Simulation summary

- gamma-pentaniobium trisilicide, species: N2: r2SCAN exothermicity of the N2 uptake reaction 3.66 eV per molecule, gravimetric N2 uptake in the first step 23 %